Simulation summary

Crystal; Symmetry; Method; Result
Ni4Sr3; R-3m; r2SCAN+rVV10; unit-cell volume (hexagonal axes, 21 atoms) 508.8 Å³
half-Heusler InLiGe; -; DFT-PBEsol; "cell volume 248.8 Å³; number of formula units Z 4"